Simulation summary

Task: estimate the DFT-r2SCAN result for the La-Ni-Zn compound LaNi₂Zn₁₀ in #69.
Answer: Ni NQCC (absolute value) 8.24 MHz and max. NQR freq. (Ni) 4.39 MHz